CaIn$_3$Bi$_4$ (space group C2/m, no. 12) by r2SCAN+rVV10 → ρλ along the worst axis 22.5 ×10⁻¹⁶ Ω m²
ScSbSe$_3$ (space group P2$_1$/m, no. 11), Sb vacancy, Δμ at the growth limit of lowest defect ΔH$_f$ by r2SCAN+rVV10 with HSE06 band edges (remark: further charges may be stable) → defect formation enthalpy with the Fermi energy at midgap -0.43 eV
Yb$_3$Re$_2$O$_{10}$ (space group C2/m, no. 12) by r²SCAN → unscreened plasma frequency 0.38 eV, Fermi-surface rms average of v$_F$ 0.22 ×10⁵ m/s, product of electrical resistivity ρ and carrier mean free path λ 81.3 ×10⁻¹⁶ Ω m², min. plasma freq. 0.27 eV, ħω_p (max) 0.43 eV, resistivity scaling figure of merit ρλ for the best axis 62.7 ×10⁻¹⁶ Ω m²
IO2F (space group P212121), (100) surface, ending in F over I and O by r2SCAN+rVV10 → outward shift δz of outer F atoms with respect to mid-slab 0.03 Å